monoclinic YKP₂O₆ in C2/c by r2SCAN -> computed E_gap 5.17 eV
triclinic CoOs(NH₃)₆(SCN)₆ in P1̄ by r2SCAN+rVV10 -> cobalt electric field gradient (Vzz) 0.88 ×10²¹ V/m², (Vxx − Vyy)/Vzz at the Co site 0.47, Co quadrupolar coupling constant CQ (absolute value) 8.98 MHz, highest Co NQR frequency 1.88 MHz
Li2PbBeO4 in I-4 by r2SCAN -> mn* parallel to the (001) plane 0.50 m0, electron m* (∥ c) 0.48 m0
orthorhombic Rh-Au-Ga compound Rh₆AuGa₅ in Cmmm by r2SCAN -> interband ε2 averaged over 800–2500 nm 25
triclinic BaAsO₃ in P1 by r2SCAN -> ΔE_hull 81 meV/atom, cohesion energy 4.94 eV atom⁻¹, mass density 4.67 g/cc
ScGa2Sb3As6 in P3m1 by rev-vdW-DF2 -> formation energy per atom -0.08 eV atom⁻¹
orthorhombic MoZnTeO₆ in P2₁2₁2 by r2SCAN+rVV10 -> NN Mo–O separation 1.71 Å, NN Te–O separation 1.91 Å, NN Zn–O separation 2.02 Å
tetragonal hafnium niobium indium carbide Hf₂NbInC in P4/mmm by PBEsol+DMFT -> largest long-lived d-shell local moment in the paramagnetic state 0.127 μB, largest unscreened (instantaneous) d-shell local moment 1.711 μB, quasiparticle mass renormalization 1.075